Calculated properties

monoclinic FeThI5Br (#12); r²SCAN+U; magnetic moment per formula unit 0.00 μB
rhombohedral Zn3ScAlO6 (#160); r2SCAN meta-GGA; magnetic moment per formula unit 0.00 μB
hexagonal HoHg2 (#191); DFT (PBE) (remark: 4f moments left out); magnetic moment per formula unit 0.00 μB
triclinic Sr4Be4(PO4)4(OH)3F (#1); HSE06 hybrid DFT; magnetic moment per formula unit 0.00 μB